Computed values

Mg3ZnGe2O8 (R-3m, no. 166) was studied in RPA@r2SCAN, where its formation energy equals -2.4 eV per atom.